- HfCu<sub>4</sub>Zn<sub>4</sub> (space group #139): r2SCAN unscreened Drude plasma energy 5.60 eV, smallest principal Drude plasma energy ħω_p 4.32 eV, lowest bulk plasmon energy 11.76 eV, plasmonic quality factor −ε<sub>1</sub>/ε<sub>2</sub> at 633 nm 0.25, solar-weighted absorptance of an optically thick sample 34 %, VLT (10 nm film) 20 %